Simulation summary

## SbAs7 (Pm, No. 6)
PBE+D3(BJ) results
conventional cell volume (8 atoms): 175.9 Å³

## silica (I-4m2, No. 119)
rigid-ion Morse (force field) results
volume of the unit cell (Z = 10): 655.4 Å³

## SnTa2MoSe3S3 (P63, No. 173)
r²SCAN results
unit cell volume (Z = 2): 445.4 Å³

## BaSrSnBiO6 (F-43m, No. 216)
r²SCAN results
conventional cell volume (Z = 4): 607.0 Å³

## BaPd5Si3 (Cmcm, No. 63)
r²SCAN results
cell volume V (Z = 4): 641.5 Å³

## Ga2AlP3 (Cm, No. 8)
WC results
unit cell volume (24 atoms): 494.4 Å³
volume per atom: 20.60 Å³

## In5P4Sb (Cm, No. 8)
SevenNet-0 (machine-learned potential) results
unit cell volume: 564.0 Å³
number of formula units Z: 2
volume per atom: 28.20 Å³

## LiCN (R3m)
GGA-PBEsol results
volume of the unit cell (hexagonal axes): 126.2 Å³
number of atoms in the cell: 9
volume per atom: 14.02 Å³

## Sn2Ge2STe3 (Cm, No. 8)
GGA-PBE results
unit cell volume: 460.0 Å³
number of formula units Z: 2

## InAl2Sb3 (P3m1, No. 156)
GGA-PBEsol results
unit cell volume (Z = 1): 186.1 Å³

## AgZnF6 (R-3, No. 148)
r²SCAN results
volume of the conventional unit cell (hexagonal axes, Z = 3): 306.5 Å³

## LiAgZn2F6 (C2/c, No. 15)
r²SCAN results
cell volume (40 atoms): 581.6 Å³

## SrTiO3 (R3m)
rigid-ion Morse (force field) results
remark: doubtful
unit cell volume (hexagonal axes): 181.1 Å³
number of formula units Z: 3

## HfSi2O6 (C222, No. 21)
PW91 results
volume of the unit cell: 313.9 Å³
number of formula units Z: 2
volume per atom: 17.44 Å³

## CoNi3Cu2 (P3m1, No. 156)
MACE-MPA-0 (machine-learned potential) results
unit cell volume (6 atoms): 67.65 Å³
volume per atom: 11.27 Å³

## Ge3Al5 (Cmmm, No. 65)
PET-OMAD-S (machine-learned potential) results
unit-cell volume (Z = 2): 271.0 Å³
volume per atom: 16.94 Å³

## Pd2CuSn (Pmmn, No. 59)
PET-OMat-S (machine-learned potential) results
conventional cell volume (Z = 2): 126.1 Å³

## NaCr2Tc4O5F13 (C2)
r²SCAN+U results
volume of the conventional unit cell: 651.5 Å³
number of atoms in the cell: 50

## wurtzite zinc oxide
PBE+D3(BJ) results
volume of the unit cell (4 atoms): 48.63 Å³

## CdZn3O4 (P-43m, No. 215)
GGA-PBEsol results
unit-cell volume: 102.8 Å³
number of formula units Z: 1

## Ta2MnRu (P4/mmm)
r²SCAN results
unit cell volume (Z = 1): 59.80 Å³

## AuGaTe2 (I-42d)
PET-OMat-S (machine-learned potential) results
conventional cell volume: 500.2 Å³
number of formula units Z: 4
volume per atom: 31.26 Å³

## 3R beta-copper(I) thiocyanate (R3m, No. 160)
r²SCAN results
cell volume (hexagonal axes, 12 atoms): 203.5 Å³
volume per atom: 16.96 Å³

## cubic lithium nitride
r²SCAN results
unit cell volume (Z = 4): 122.7 Å³